Crystal & Symmetry & Functional & Lowest q = 0 optical phonon frequency ν_opt (minus sign if imaginary) [cm^-1] \\
\hline
Hg4STe3 & Amm2, No. 38 & Stillinger-Weber (force field) & 39.47 \\